{"formula": "GeSi3", "sg": "P3m1", "xc": "GFN1-xTB (tight binding)", "unit cell volume [Å³]": 90.23, "number of formula units Z": 1, "volume per atom [Å³]": 22.56}
{"formula": "Cu5Rh5La2", "sg": "Pmmm, No. 47", "xc": "r2SCAN", "unit cell volume [Å³]": 195.1, "number of formula units Z": 1}